DFT results

r²SCAN predicts that HfTiN2 (P4/mmm) has a cell volume (4 atoms) of 42.55 Å³. GGA-PBE predicts that CuAu-I ordered As2GaIn has a cell volume (4 atoms) of 106.5 Å³.